DFT results

We ran GGA-PBEsol on W (space group Im-3m) (-1.5% uniaxial strain along [110]) and found that its calculated energy gap is 0.00 eV. In experiments on unstrained W (Im-3m), the band gap is 0 eV (a metal, no gap).
When SrAgCuSiTe4 (space group No. 82) is calculated with DD-RSH-CAM with spin-orbit coupling, the calculated energy gap is 1.27 eV.